Simulation summary

Compound; Symmetry; Theory; N(EF) [per eV per atom]
TiCuGe; P-62m; r²SCAN; 0.058
Y2VCo16; R3m; r²SCAN; 0.91